Simulation summary

Crystal  Symmetry  Theory  Result
fluorite-type SnO2  Fm-3m  PW91  unit cell volume 134.6 Å³; number of atoms in the cell 12
CuPt-ordered InGaSb2  -  PBEsol  cell volume V (hexagonal axes) 379.0 Å³; number of formula units Z 3
K2AuBr2Cl2  Cmmm  r2SCAN+SOC  unit cell volume (14 atoms) 442.6 Å³; volume per atom 31.61 Å³
NaLiCuOF2  P21/c  r²SCAN  cell volume V (72 atoms) 758.2 Å³
Hf4CuSi2  Cmmm  r²SCAN  conventional cell volume (Z = 2) 241.2 Å³; volume per atom 17.23 Å³
Y3Ag2Si4  C2/m  PET-OMat-S (machine-learned potential)  conventional cell volume (Z = 2) 364.2 Å³
NbWSi4  F222  PET-OMat-S (machine-learned potential)  unit cell volume (Z = 4) 342.0 Å³; volume per atom 14.25 Å³
TaCo3  I4/mmm  PBEsol  volume of the conventional unit cell 93.99 Å³; number of formula units Z 2
ZrCu2In  Pmmm  HSE06  unit cell volume 68.23 Å³; number of atoms in the cell 4
TaSeBr  Pmn21  vdW-DF-cx  cell volume 276.7 Å³; number of formula units Z 4; volume per atom 23.06 Å³
ScIn  P4/mmm  PET-MAD-S 1.6 (machine-learned potential)  unit cell volume 44.37 Å³; number of formula units Z 1; volume per atom 22.18 Å³
Ru2Ir5Co5  P3m1  PET-OMat-S (machine-learned potential)  cell volume (Z = 1) 156.9 Å³
Sr2BiSnS5  Cmc21  r2SCAN+rVV10  unit-cell volume 918.0 Å³; number of formula units Z 4
NaSrIn8  P4/mmm  r²SCAN  cell volume V 289.3 Å³; number of formula units Z 1; volume per atom 28.93 Å³
CaZn5S4Se2  P3m1  r²SCAN  unit-cell volume 265.5 Å³; number of atoms in the cell 12
V2Os  P-3m1  r²SCAN  conventional cell volume (6 atoms) 80.06 Å³; volume per atom 13.34 Å³
Y2Ni2O7  Fd-3m  r2SCAN+U+rVV10  unit cell volume 937.2 Å³; number of atoms in the cell 88; volume per atom 10.65 Å³
Ti2WAl  P4/mmm  HSE06  unit cell volume (4 atoms) 64.19 Å³
BaScBi3  Pbcm  r2SCAN+rVV10  conventional cell volume 672.4 Å³; number of atoms in the cell 20
Ni4CuSn  C2/m  r²SCAN  unit cell volume (Z = 2) 144.5 Å³; volume per atom 12.04 Å³
Ag2AuCu5  Imma  r²SCAN  conventional cell volume 440.1 Å³; number of atoms in the cell 32
Sc2CF2  R-3m  r2SCAN+D3(BJ)  cell volume V (hexagonal axes, Z = 3) 194.7 Å³
BaCu3O4  Cmmm  MACE-MPA-0 (machine-learned potential)  unit cell volume (Z = 2) 250.2 Å³
SrScSi4  I-4m2  PBEsol  unit cell volume 236.0 Å³; number of atoms in the cell 12